Computed values

Formula & Method & Remark & Result \\
\hline
FeNi$_3$(100) (Pm$\bar{3}$m)/NbP(001) (I4$_1$md) junction & r²SCAN+rVV10 & - & ideal work of separation 4.91 J m⁻² \\
Ti$_2$O$_3$(01$\bar{1}$2) (R$\bar{3}$c)/Ru(10$\bar{1}$1) (P6$_3$/mmc) junction & r²SCAN+rVV10 & - & ideal work of separation 3.18 J m⁻²; shortest distance across the interface 2.18 Å; contact potential difference Φ(film) − Φ(substrate) -2.11 eV \\
C(0001) (P6$_3$/mmc)/SnO$_2$(110) (P4$_2$/mnm) junction, fit 2 & r²SCAN+rVV10 & this method failed a lab check: work of separation & ideal work of separation 0.389 J m⁻² \\
CaS(100) (Fm$\bar{3}$m)/FeSi$_2$(110) (Cmce) junction & r²SCAN+rVV10 & - & ideal work of separation 0.773 J m⁻²; shortest distance across the interface 2.40 Å; interface dipole potential step ΔV -1.92 eV \\
Fm-3m Ag(100) on Fm-3m NbC(100) & r²SCAN+rVV10 & - & ideal work of separation 1.54 J m⁻²; shortest distance across the interface 2.38 Å; contact potential difference Φ(film) − Φ(substrate) 0.591 eV \\
HfB$_2$(0001) (P6/mmm)/CaSnO$_3$(01$\bar{1}$2) (R$\bar{3}$) junction, fit 2 & r²SCAN+rVV10 & this method failed a lab check: work of separation & ideal work of separation 3.21 J m⁻² \\
Au(100) (Fm$\bar{3}$m)/NbRuSb(100) (F$\bar{4}$3m) junction, fit 3 & r²SCAN+rVV10 & this method failed a lab check: work of separation & ideal work of separation 2.53 J m⁻² \\
TiTe$_2$(0001) (P$\bar{3}$m1)/CuTe(001) (Pmmn) junction & r²SCAN+rVV10 & - & ideal work of separation 0.278 J m⁻²; shortest distance across the interface 3.68 Å; contact potential difference Φ(film) − Φ(substrate) 0.383 eV \\
BaTiO$_3$(110) (P4mm)/Ge$_4$As$_2$Te$_7$(0001) (R$\bar{3}$m) junction & r²SCAN+rVV10 & - & ideal work of separation 0.34 J m⁻²; shortest distance across the interface 2.87 Å; interface dipole potential step ΔV -0.15 eV \\
NbGe$_2$(0001) (P6$_2$22)/BaAl$_2$O$_4$(0001) (P6$_3$22) junction & r²SCAN+rVV10 & this method failed a lab check: work of separation & ideal work of separation 1.80 J m⁻² \\
Sc$_2$Se$_3$(001) (Fddd)/Y$_2$O$_3$(110) (Ia$\bar{3}$) junction & r²SCAN+rVV10 & - & ideal work of separation 1.16 J m⁻²; shortest distance across the interface 1.97 Å; interface dipole potential step ΔV 1.88 eV \\
C2/m Pt3Si(110) on Pnma SnSe(100) & r²SCAN+rVV10 & this method failed a lab check: work of separation & ideal work of separation 1.30 J m⁻² \\